Calculated properties

silver antimony selenide (space group I41/amd) / r2SCAN / volume of the unit cell (Z = 4) 380.0 Å³
Co7Pd2 (space group P-62m) / PBEsol / volume of the unit cell (9 atoms) 104.7 Å³
MgHg3RhNi (space group C2/m) / r2SCAN / volume of the unit cell (12 atoms) 239.6 Å³
Rh5CoAl6 (space group Cmmm) / PBEsol / volume of the unit cell 308.4 Å³ / number of atoms in the cell 24